Computed values

At the r2SCAN level, a neutral Rh vacancy (site 1 of 3) in La2Rh4AgAs3 (P-4m2) (30-atom cell, from the pure elements) shows a defect formation energy of 1.27 eV.
At the r2SCAN level, a neutral oxygen vacancy (V_O) in HfO2 (P4_2/nmc) (O-rich) shows a defect formation energy of 6.46 eV.
According to r2SCAN, a neutral Zr vacancy in Zr3TiN4 (R-3m) (site 3a at 0 0 0, Zr-rich) has a defect formation energy of 2.42 eV.
According to r2SCAN, a neutral K vacancy in KLiSe (P4/nmm) (K-rich) has a defect formation energy of 3.01 eV.